| crystal | space group | case | functional | remark | result |
|---|---|---|---|---|---|
| PdTe2 | Pa-3 | - | DFT (r2SCAN) | - | electrons per atom (filled shells, Pd 4d) 9.2; band centre from the Fermi level (filled shells, Pd 4d) -3.60 eV; electrons per atom (filled shells, Te 5s) 1.9; band centre from the Fermi level (filled shells, Te 5s) -11.96 eV; electrons per atom (filled shells, Te 5p) 4.1; band centre from the Fermi level (filled shells, Te 5p) -3.82 eV |
| Au | - | substitutional Na dopant, sublattice concentration 1/27 | v2-sregTM | doubtful | density of states within about 0.4 eV of the Fermi level 0.286 states/eV per atom |
| Hf₄Ta₄Ti₇Mn | P4̄3m, No. 215 | - | DFT (r2SCAN) | - | volume 18.1 Å³/atom |
| FePd8 | I4/mmm | - | EAM (force field) | - | volume 14.4 Å³/atom |